Calculations on Sc2C (R-3m) (keeping the Y2C lattice) with MS0 yield a density of electronic states g(E) within roughly 0.2 eV on either side of the Fermi level of 0.836 states/eV per atom and an average band velocity magnitude at EF of 1.780 10⁵ m/s. Calculations on hydrogen at an interstitial site (H_i) in ordered Sr0.5Ca0.5Te0.5Se0.5 (R3m) (under the most favorable growth conditions for the defect) with r2SCAN+rVV10 with HSE06 band edges yield a defect formation enthalpy with the Fermi energy at midgap of 1.76 eV. With PET-OMat-S (machine-learned potential), we obtain for La2Cu2Zn (Immm) (remark: without LO-TO splitting) an ω_max(Γ) of 172 cm⁻¹. Calculations on the (11-20) surface of Y3CuSiS7 (P63) (ending in Y over YS, from the bulk band edges) with HSE yield a CBM depth below vacuum of 2.25 eV. Calculations on CaMnTi2O6 (P4_2mc) (at 300 kelvin) with r2SCAN+U yield a lattice thermal conductivity along the a axis of 3.9 W/m-K, a lattice thermal conductivity κl in the b direction of 3.9 W/m-K and a phonon thermal conductivity parallel to c of 3.3 W/m-K. Calculations on NbSe2ICl (P-1) with r2SCAN+rVV10 shifted to the HSE06 gap yield a n(589 nm) at 15° from c of 2.72, a refractive index at 589 nm for light polarized at 28° to a of 3.03 and a refractive index n at 55° from [010] (λ = 589 nm) of 3.13. With r2SCAN+rVV10, we obtain for CuInTeS (Cc) (at 300 kelvin) a lattice thermal conductivity κL of 5.9 W/m-K, a lattice thermal conductivity without isotope scattering of 6.0 W/m-K, a lattice thermal conductivity κL for 100 nm grains of 2.8 W/m-K, a lattice thermal diffusivity of 3.8 mm²/s, a CV of 1.56 MJ/(m³ K) and a heat-capacity-weighted mean anharmonic linewidth relative to frequency (%) of 1.6. With r²SCAN, we obtain for CoPtGe2 (P2_1/m) an average QTAIM atomic volume of Co of 11.7 Å^3, an average QTAIM atomic volume of Pt of 19.0 Å^3 and an average QTAIM atomic volume of Ge of 13.8 Å^3.